Simulation summary

Task: estimate the r²SCAN with HSE06 band edges result for a V$_{\mathrm{Sr}}$ center in ordered Sr$_{0.8}$Ca$_{0.2}$O (I4/m).
Answer: (-/2-) double acceptor level above the valence band 1.29 eV and (-/2-) double acceptor level below the conduction band 3.59 eV

As measured, W on Si has a Schottky barrier for electrons of 0.66 eV (2.8e+15 carriers per cm³, n-type, from C-V intercept, capacitance-voltage) and a Schottky barrier for holes of 0.45 eV (300 K).
Q: What does r²SCAN with HSE06 band edges give for W in contact with Si (100)?
A: The n-type Schottky barrier height is 0.44 eV and the p-type Schottky barrier height is 0.68 eV.